DFT results

CsMgH3 (No. 166) / r2SCAN+SOC / unit-cell volume (hexagonal axes, 45 atoms): 748.4 Å³
Y2MgCu (No. 63) / DFT (r2SCAN) / unit cell volume (Z = 4): 392.8 Å³ / volume per atom: 24.55 Å³
BaCe2NpN5 (Immm) / DFT (r2SCAN) / unit-cell volume: 301.1 Å³ / number of atoms in the cell: 18 / volume per atom: 16.73 Å³
Nb3WMo (No. 107) / r2SCAN+rVV10 / cell volume: 168.6 Å³ / number of formula units Z: 2